Simulation summary

Zn6AuPt5 (space group Cmmm) | r2SCAN | N(E_F) 0.19 per eV per atom
SnTaSb (space group Fddd) | r2SCAN | N(E_F) 0.40 per eV per atom
Y3BC3 (space group P4/mmm) | r2SCAN | N(E_F) 0.16 per eV per atom
BaAg6Se4 (space group P-6m2) | r2SCAN | N(E_F) 0.019 per eV per atom